DFT-r2SCAN predicts that Lu<sub>5</sub>Ni<sub>19</sub>B<sub>6</sub> (#191) has a ΔE<sub>hull</sub> of 6 meV atom⁻¹, a cohesive energy E<sub>c</sub> of 5.40 eV/atom, a Fermi-level density of states of 0.47 per eV per atom, a bare Sommerfeld coefficient of 33.0 mJ/(mol K²) and a calculated density of 9.81 g/cc.
DFT-r2SCAN gives ordered ScPd<sub>2</sub>Ga<sub>0.5</sub>Al<sub>0.5</sub> (#164) a ΔE<sub>hull</sub> of 31 meV atom⁻¹, a cohesive energy E<sub>c</sub> of 4.75 eV/atom, a Fermi-level density of states of 0.65 per eV per atom, a bare Sommerfeld coefficient of 6.12 mJ/(mol K²) and a calculated density of 7.49 g/cc.
DFT-r2SCAN gives Sc<sub>3</sub>Co<sub>2</sub>Ga<sub>7</sub> (#10) a ΔE<sub>hull</sub> of 74 meV atom⁻¹, a cohesive energy E<sub>c</sub> of 3.93 eV/atom, a Fermi-level density of states of 0.45 per eV per atom, a bare Sommerfeld coefficient of 12.8 mJ/(mol K²) and a calculated density of 6.18 g/cc.
r2SCAN+U gives MnRhTiO<sub>6</sub> (#163) a ΔE<sub>hull</sub> of 128 meV atom⁻¹, a Fermi-level density of states of 0.16 per eV per atom, a bare Sommerfeld coefficient of 3.33 mJ/(mol K²) and a calculated density of 5.67 g/cc.
r2SCAN+rVV10 gives HgPaCl<sub>2</sub> (#166) a ΔE<sub>hull</sub> of 127 meV atom⁻¹, a cohesive energy E<sub>c</sub> of 3.92 eV/atom, a Fermi-level density of states of 0.51 per eV per atom, a bare Sommerfeld coefficient of 4.80 mJ/(mol K²), a calculated density of 7.79 g/cc and a formation energy per atom including spin-orbit coupling of -1.347 eV/atom.
DFT-r2SCAN predicts that Ta5Zn (P4/mmm) has a ΔE<sub>hull</sub> of 54 meV atom⁻¹, a cohesive energy E<sub>c</sub> of 6.88 eV/atom, a Fermi-level density of states of 0.88 per eV per atom, a bare Sommerfeld coefficient of 12.42 mJ/(mol K²), a calculated density of 15.52 g/cc and a formation energy per atom including spin-orbit coupling of -0.002 eV/atom.
DFT-r2SCAN gives WCrAl<sub>2</sub> (#99) a ΔE<sub>hull</sub> of 132 meV atom⁻¹, a cohesive energy E<sub>c</sub> of 4.72 eV/atom, a Fermi-level density of states of 0.40 per eV per atom, a bare Sommerfeld coefficient of 3.76 mJ/(mol K²), a calculated density of 8.52 g/cc and a formation energy per atom including spin-orbit coupling of -0.046 eV/atom.
DFT-r2SCAN gives Fe<sub>3</sub>NiB<sub>2</sub> (#42) a ΔE<sub>hull</sub> of 21 meV atom⁻¹, a cohesive energy E<sub>c</sub> of 5.41 eV/atom, a Fermi-level density of states of 0.36 per eV per atom, a bare Sommerfeld coefficient of 5.16 mJ/(mol K²) and a calculated density of 7.62 g/cc.
DFT-r2SCAN gives YFe<sub>4</sub>P<sub>2</sub> (#136) a ΔE<sub>hull</sub> of 40 meV atom⁻¹, a cohesive energy E<sub>c</sub> of 4.87 eV/atom, a Fermi-level density of states of 0.49 per eV per atom, a bare Sommerfeld coefficient of 8.12 mJ/(mol K²) and a calculated density of 6.40 g/cc.
DFT-r2SCAN predicts that PdPt<sub>2</sub>Cu (#74) has a ΔE<sub>hull</sub> of 0.0 meV atom⁻¹, a cohesive energy E<sub>c</sub> of 4.96 eV/atom, a Fermi-level density of states of 0.86 per eV per atom, a bare Sommerfeld coefficient of 8.12 mJ/(mol K²), a calculated density of 16.2 g/cc and a formation energy per atom including spin-orbit coupling of -0.121 eV/atom.
DFT-r2SCAN predicts that TiBi<sub>2</sub> (#70) has a ΔE<sub>hull</sub> of 2 meV atom⁻¹, a cohesive energy E<sub>c</sub> of 3.24 eV/atom, a Fermi-level density of states of 0.40 per eV per atom, a bare Sommerfeld coefficient of 2.82 mJ/(mol K²), a calculated density of 10.61 g/cc and a formation energy per atom including spin-orbit coupling of -0.111 eV/atom.
DFT-r2SCAN predicts that LaTaB<sub>4</sub> (#191) has a ΔE<sub>hull</sub> of 52 meV atom⁻¹, a cohesive energy E<sub>c</sub> of 6.74 eV/atom, a Fermi-level density of states of 0.15 per eV per atom, a bare Sommerfeld coefficient of 2.04 mJ/(mol K²), a calculated density of 9.02 g/cc and a formation energy per atom including spin-orbit coupling of -0.630 eV/atom.
DFT-r2SCAN gives Sc<sub>2</sub>Pd<sub>4</sub>Sn<sub>3</sub> (#164) a ΔE<sub>hull</sub> of 113 meV atom⁻¹, a cohesive energy E<sub>c</sub> of 4.49 eV/atom, a Fermi-level density of states of 0.44 per eV per atom, a bare Sommerfeld coefficient of 9.36 mJ/(mol K²), a calculated density of 8.73 g/cc and a formation energy per atom including spin-orbit coupling of -0.681 eV/atom.
DFT-r2SCAN gives CaPd<sub>2</sub>Ag (#123) a ΔE<sub>hull</sub> of 38 meV atom⁻¹, a cohesive energy E<sub>c</sub> of 3.79 eV/atom, a Fermi-level density of states of 0.27 per eV per atom, a bare Sommerfeld coefficient of 2.56 mJ/(mol K²) and a calculated density of 8.44 g/cc.
DFT-r2SCAN gives MnPdP (P-62m) a ΔE<sub>hull</sub> of 63 meV atom⁻¹, a cohesive energy E<sub>c</sub> of 4.06 eV/atom, a Fermi-level density of states of 0.41 per eV per atom, a bare Sommerfeld coefficient of 2.88 mJ/(mol K²) and a calculated density of 7.79 g/cc.
DFT-r2SCAN predicts that CaZn<sub>3</sub>Ga<sub>2</sub> (#12) has a ΔE<sub>hull</sub> of 68 meV atom⁻¹, a cohesive energy E<sub>c</sub> of 2.32 eV/atom, a Fermi-level density of states of 0.28 per eV per atom, a bare Sommerfeld coefficient of 3.90 mJ/(mol K²) and a calculated density of 5.65 g/cc.
DFT-r2SCAN predicts that SrPd5Bi2 (Immm) has a ΔE<sub>hull</sub> of 70 meV atom⁻¹, a cohesive energy E<sub>c</sub> of 3.75 eV/atom, a Fermi-level density of states of 0.47 per eV per atom, a bare Sommerfeld coefficient of 8.80 mJ/(mol K²), a calculated density of 10.06 g/cc and a formation energy per atom including spin-orbit coupling of -0.357 eV/atom.
DFT-r2SCAN gives Ca3Al2Ge3 (Cmcm) a ΔE<sub>hull</sub> of 53 meV atom⁻¹, a cohesive energy E<sub>c</sub> of 3.71 eV/atom, a Fermi-level density of states of 0.05 per eV per atom, a bare Sommerfeld coefficient of 1.04 mJ/(mol K²) and a calculated density of 3.57 g/cc.
r2SCAN+rVV10 predicts that ordered RuI<sub>2.5</sub>Br<sub>0.5</sub> (#38) has a ΔE<sub>hull</sub> of 6 meV atom⁻¹, a cohesive energy E<sub>c</sub> of 2.95 eV/atom, a Fermi-level density of states of 0.15 per eV per atom, a bare Sommerfeld coefficient of 1.44 mJ/(mol K²), a calculated density of 5.95 g/cc and a formation energy per atom including spin-orbit coupling of -0.176 eV/atom.
r2SCAN+rVV10 gives Pu2AsCl2 (P-3m1) a ΔE<sub>hull</sub> of 43 meV atom⁻¹, a cohesive energy E<sub>c</sub> of 4.56 eV/atom, a Fermi-level density of states of 1.17 per eV per atom, a bare Sommerfeld coefficient of 13.80 mJ/(mol K²), a calculated density of 7.74 g/cc and a formation energy per atom including spin-orbit coupling of -1.884 eV/atom.
DFT-r2SCAN predicts that BaPd<sub>4</sub>Si<sub>2</sub> (#136) has a ΔE<sub>hull</sub> of 131 meV atom⁻¹, a cohesive energy E<sub>c</sub> of 4.57 eV/atom, a Fermi-level density of states of 0.64 per eV per atom, a bare Sommerfeld coefficient of 10.57 mJ/(mol K²) and a calculated density of 8.23 g/cc.
DFT-r2SCAN predicts that Hf3Ru2Ir (P4/mmm) has a ΔE<sub>hull</sub> of 37 meV atom⁻¹, a cohesive energy E<sub>c</sub> of 7.36 eV/atom, a Fermi-level density of states of 0.42 per eV per atom, a bare Sommerfeld coefficient of 5.94 mJ/(mol K²), a calculated density of 15.11 g/cc and a formation energy per atom including spin-orbit coupling of -0.898 eV/atom.
DFT-r2SCAN gives Ti<sub>3</sub>InC (#63) a ΔE<sub>hull</sub> of 35 meV atom⁻¹, a cohesive energy E<sub>c</sub> of 5.42 eV/atom, a Fermi-level density of states of 0.72 per eV per atom, a bare Sommerfeld coefficient of 8.50 mJ/(mol K²) and a calculated density of 5.81 g/cc.
DFT-r2SCAN gives Nb3Zn2N (P4132) a ΔE<sub>hull</sub> of 0.0 meV atom⁻¹, a cohesive energy E<sub>c</sub> of 5.18 eV/atom, a Fermi-level density of states of 0.20 per eV per atom, a bare Sommerfeld coefficient of 2.82 mJ/(mol K²) and a calculated density of 8.28 g/cc.
DFT-r2SCAN predicts that BaRhIr2Ga4 (R-3m) has a ΔE<sub>hull</sub> of 69 meV atom⁻¹, a cohesive energy E<sub>c</sub> of 4.72 eV/atom, a Fermi-level density of states of 0.39 per eV per atom, a bare Sommerfeld coefficient of 7.36 mJ/(mol K²), a calculated density of 10.03 g/cc and a formation energy per atom including spin-orbit coupling of -0.577 eV/atom.
DFT-r2SCAN predicts that ScMnRhPt (#216) has a ΔE<sub>hull</sub> of 14 meV atom⁻¹, a cohesive energy E<sub>c</sub> of 5.51 eV/atom, a Fermi-level density of states of 0.35 per eV per atom, a bare Sommerfeld coefficient of 3.32 mJ/(mol K²), a calculated density of 10.47 g/cc and a formation energy per atom including spin-orbit coupling of -0.902 eV/atom.
r2SCAN+rVV10 predicts that BaLa4Se6 (Cmcm) has a ΔE<sub>hull</sub> of 36 meV atom⁻¹, a cohesive energy E<sub>c</sub> of 5.52 eV/atom, a Fermi-level density of states of 0.34 per eV per atom, a bare Sommerfeld coefficient of 8.8 mJ/(mol K²) and a calculated density of 5.74 g/cc.
r2SCAN+rVV10 predicts that CuInPoSe (I212121) has a ΔE<sub>hull</sub> of 60 meV atom⁻¹, a cohesive energy E<sub>c</sub> of 3.28 eV/atom, a Fermi-level density of states of 0.004 per eV per atom, a bare Sommerfeld coefficient of 0.04 mJ/(mol K²), a calculated density of 6.83 g/cc and a formation energy per atom including spin-orbit coupling of -0.255 eV/atom.
r2SCAN+rVV10 predicts that AuSn<sub>4</sub>P<sub>2</sub> (#12) has a ΔE<sub>hull</sub> of 63 meV atom⁻¹, a cohesive energy E<sub>c</sub> of 3.56 eV/atom, a Fermi-level density of states of 0.28 per eV per atom, a bare Sommerfeld coefficient of 4.69 mJ/(mol K²), a calculated density of 7.12 g/cc and a formation energy per atom including spin-orbit coupling of -0.021 eV/atom.
DFT-r2SCAN gives Ca<sub>5</sub>Mg<sub>4</sub>In (#123) a ΔE<sub>hull</sub> of 47 meV atom⁻¹, a cohesive energy E<sub>c</sub> of 2.15 eV/atom, a Fermi-level density of states of 0.72 per eV per atom, a bare Sommerfeld coefficient of 16.9 mJ/(mol K²) and a calculated density of 2.24 g/cc.
DFT-r2SCAN predicts that CaLaPd<sub>2</sub> (#26) has a ΔE<sub>hull</sub> of 8 meV atom⁻¹, a cohesive energy E<sub>c</sub> of 4.33 eV/atom, a Fermi-level density of states of 0.64 per eV per atom, a bare Sommerfeld coefficient of 6.04 mJ/(mol K²) and a calculated density of 6.66 g/cc.
r2SCAN+rVV10 predicts that MnTi<sub>2</sub>Te<sub>6</sub> (#164) has a ΔE<sub>hull</sub> of 10 meV atom⁻¹, a cohesive energy E<sub>c</sub> of 3.83 eV/atom, a Fermi-level density of states of 0.49 per eV per atom, a bare Sommerfeld coefficient of 10.44 mJ/(mol K²), a calculated density of 6.21 g/cc and a formation energy per atom including spin-orbit coupling of -0.680 eV/atom.